First-principles data

[r²SCAN] rhombohedral Sr2Ir3Zn14 (R-3m): net magnetization = 0.00 μB/atom
[r²SCAN] Cr2SiB2 (P63/mmc), no spin: D_calc = 5.30 g cm⁻³, energy of cohesion = 4.95 eV atom⁻¹, N(EF) = 0.342 per eV per atom
[GGA-PBEsol] Ba3SrN2Br2 (Pm): D_calc = 5.262 g cm⁻³, ⟨dNN⟩ = 2.850 angstrom, a-axis length = 6.992 angstrom, unit cell dimension b = 4.025 angstrom, unit-cell parameter c = 8.050 angstrom, angle β between the conventional lattice vectors a and c = 106.8 °
[r2SCAN+rVV10] trigonal TiCr2C2Cl2 (P-3m1): net magnetization = 0.00 μB/atom
[GW (G₀W₀@PBE)] rock-salt ZnO (Fm-3m): calculated bandgap energy = 2.15 eV; vs measured: ZnO (P63mc): band gap 3.2 eV (300 K)
[r2SCAN+U] monoclinic K2AgCoF6 (C2/m): maximum magnetic moment on an individual atom = 3.08 μB, net magnetization = 0.00 T, energy of the lowest non-ferromagnetic order relative to the ferromagnetic state = -15.7 meV per magnetic atom
[r²SCAN] fcc lithium metal, +3.6% equibiaxial strain in (110), other strain components zero: bulk resistivity at room temperature = 8.3 μΩ-cm; vs measured: unstrained Li (bcc, Im-3m): resistivity 8.55 μΩ cm (273 K)
[HSE] ErTaO4 (P2/c) (remark: 4f levels left out): calculated bandgap energy = 5.72 eV
[r2SCAN+rVV10] orthorhombic PbW2O2Cl6 (Immm): D_calc = 5.98 g cm⁻³, energy relative to competing phases = 12 meV atom⁻¹, energy of cohesion = 4.54 eV atom⁻¹, N(EF) = 0.20 per eV per atom
[r2SCAN linear response, Monte Carlo] tetragonal CsRuF3 (P4/mmm): linear-response Néel temperature TN = 488 K
[r2SCAN+U+rVV10] monoclinic dicalcium ferrite (Ca2Fe2O5) (C2): maximal altermagnetic spin-splitting energy = 0.38 eV, average altermagnetic (AM) splitting of opposite-spin bands = 0.074 eV, energy of the lowest non-altermagnetic order relative to the lowest altermagnetic order = 8.2 meV per magnetic atom
[MEAM (force field)] L12 PtCu3, +2.4% axial strain in the [001] direction: lowest q = 0 optical phonon frequency ν_opt (minus sign if imaginary) = 100.8 cm-1
[r²SCAN] GeTe (P63/mmc): calculated bandgap energy = 0.28 eV; vs measured: GeTe (R3m): optical gap 0.8 eV (crystalline, approximate absorption edge, probably Burstein-shifted above the true gap)
[r2SCAN+rVV10] orthorhombic RbOH·H2O (Cmc21): calculated lowest direct bandgap = 5.11 eV
[r²SCAN] Ba3Cd2Zn4O9 (C2/m): formation energy from the elements = -1.93 eV atom⁻¹
[r2SCAN+rVV10] hexagonal Cs4PtAu3 (P-6m2): photon-energy span of the optically clear window above the lowest-lying plasmon mode = 0.00 eV, width of the hyperbolic energy window = 1.80 eV, C* value in CIELAB colour space = 10, L* colour parameter = 63, CIE a* = 2, color coordinate b* = 9